{"formula": "Na2FeTcF8", "sg": "Cmmm", "xc": "r²SCAN+U", "MFA critical temperature Tc [K]": 74, "paramagnetic Curie–Weiss temperature [K]": -74}
{"formula": "SrMg₁₄VO₁₆", "sg": "Pmmm, no. 47", "xc": "r2SCAN meta-GGA", "MFA critical temperature Tc [K]": 146, "paramagnetic Curie–Weiss temperature [K]": -145, "magnon bandwidth [meV]": 26, "spin-wave velocity vsw (maximum) [km/s]": 17}
{"formula": "MnIn(BF₄)₂", "sg": "P3̄m1, no. 164", "xc": "r²SCAN+U", "MFA critical temperature Tc [K]": 289, "paramagnetic Curie–Weiss temperature [K]": 264}
{"formula": "LiTiF₄", "sg": "Cmmm, no. 65", "xc": "r²SCAN+U", "MFA critical temperature Tc [K]": 8.6, "paramagnetic Curie–Weiss temperature [K]": -8.9, "magnon bandwidth [meV]": 4.4, "spin-wave velocity vsw (maximum) [km/s]": 2.1, "smallest spin wave velocity [km/s]": 0.31}
{"formula": "GdIBr", "sg": "Pm, no. 6", "xc": "r²SCAN+rVV10", "MFA critical temperature Tc [K]": 781, "paramagnetic Curie–Weiss temperature [K]": 772, "magnon bandwidth [meV]": 90}
{"formula": "MgZnMoO₄", "sg": "Imma, no. 74", "xc": "r2SCAN meta-GGA", "MFA critical temperature Tc [K]": 656, "paramagnetic Curie–Weiss temperature [K]": -516}
{"formula": "Sr3SbO6", "sg": "R-3", "xc": "r2SCAN meta-GGA", "MFA critical temperature Tc [K]": 136, "paramagnetic Curie–Weiss temperature [K]": 136, "magnon bandwidth [meV]": 610}
{"formula": "LaNiIrGe2", "sg": "I-4m2", "xc": "r2SCAN meta-GGA", "MFA critical temperature Tc [K]": 183, "paramagnetic Curie–Weiss temperature [K]": 183, "magnon bandwidth [meV]": 229}
{"formula": "Mn(SO4)2", "sg": "C2/m", "xc": "r²SCAN+U+rVV10", "MFA critical temperature Tc [K]": 9.1, "paramagnetic Curie–Weiss temperature [K]": -9.4, "magnon bandwidth [meV]": 1.6, "spin-wave velocity vsw (maximum) [km/s]": 1.1, "smallest spin wave velocity [km/s]": 0.11}
{"formula": "cubic PbVO3", "sg": "Pm-3m", "xc": "r2SCAN meta-GGA", "MFA critical temperature Tc [K]": 665, "paramagnetic Curie–Weiss temperature [K]": 665, "magnon bandwidth [meV]": 775}
{"formula": "RbNiThS₃", "sg": "Cmcm, no. 63", "xc": "r²SCAN+rVV10", "MFA critical temperature Tc [K]": 29, "paramagnetic Curie–Weiss temperature [K]": -23, "magnon bandwidth [meV]": 15, "spin-wave velocity vsw (maximum) [km/s]": 9.3}
{"formula": "LaHg₂", "sg": "P6/mmm, no. 191", "xc": "r2SCAN meta-GGA", "MFA critical temperature Tc [K]": 96, "paramagnetic Curie–Weiss temperature [K]": 96, "magnon bandwidth [meV]": 356}
{"formula": "BaCaMnSe3", "sg": "Cmcm", "xc": "r2SCAN meta-GGA", "MFA critical temperature Tc [K]": 172, "paramagnetic Curie–Weiss temperature [K]": -237, "magnon bandwidth [meV]": 21, "spin-wave velocity vsw (maximum) [km/s]": 14, "smallest spin wave velocity [km/s]": 1.1}
{"formula": "Co₂SbTe₃", "sg": "Pm, no. 6", "xc": "r2SCAN meta-GGA", "MFA critical temperature Tc [K]": 293, "paramagnetic Curie–Weiss temperature [K]": 292, "magnon bandwidth [meV]": 382}
{"formula": "MgVSi2O6", "sg": "C2/c", "xc": "r²SCAN+U", "MFA critical temperature Tc [K]": 323, "paramagnetic Curie–Weiss temperature [K]": -324, "magnon bandwidth [meV]": 56, "spin-wave velocity vsw (maximum) [km/s]": 22, "smallest spin wave velocity [km/s]": 2.6}
{"formula": "Cr₂SbS₂", "sg": "P2₁/m, no. 11", "xc": "r2SCAN meta-GGA", "MFA critical temperature Tc [K]": 576, "paramagnetic Curie–Weiss temperature [K]": -340, "magnon bandwidth [meV]": 103, "spin-wave velocity vsw (maximum) [km/s]": 25}
{"formula": "La₂CoAgGa", "sg": "P2₁/m, no. 11", "xc": "r2SCAN meta-GGA", "MFA critical temperature Tc [K]": 916, "paramagnetic Curie–Weiss temperature [K]": 916, "magnon bandwidth [meV]": 1060}
{"formula": "HfTi", "sg": "Cmcm, no. 63", "xc": "r2SCAN meta-GGA", "MFA critical temperature Tc [K]": 27, "paramagnetic Curie–Weiss temperature [K]": 27, "magnon bandwidth [meV]": 144}
{"formula": "V2WS6", "sg": "C2/m", "xc": "r2SCAN meta-GGA", "MFA critical temperature Tc [K]": 353, "magnon bandwidth [meV]": 314, "spin-wave velocity vsw (maximum) [km/s]": 86}
{"formula": "V₂Ru₃Si", "sg": "Cmmm, no. 65", "xc": "r2SCAN meta-GGA", "MFA critical temperature Tc [K]": 385, "paramagnetic Curie–Weiss temperature [K]": 379, "magnon bandwidth [meV]": 496}
{"formula": "Sr₃NiRh₂O₉", "sg": "P3̄m1, no. 164", "xc": "r2SCAN meta-GGA", "MFA critical temperature Tc [K]": 815, "paramagnetic Curie–Weiss temperature [K]": 779, "magnon bandwidth [meV]": 435}
{"formula": "Gd₂V₂O₇", "sg": "C2, no. 5", "xc": "r²SCAN+U", "MFA critical temperature Tc [K]": 271, "paramagnetic Curie–Weiss temperature [K]": -0.33, "magnon bandwidth [meV]": 282}
{"formula": "LaNi₂Pt", "sg": "R3̄m, no. 166", "xc": "r2SCAN meta-GGA", "MFA critical temperature Tc [K]": 77, "paramagnetic Curie–Weiss temperature [K]": 77, "magnon bandwidth [meV]": 250}
{"formula": "Li₂AgRhF₈", "sg": "Cmmm, no. 65", "xc": "r2SCAN meta-GGA", "MFA critical temperature Tc [K]": 76, "paramagnetic Curie–Weiss temperature [K]": -7.1}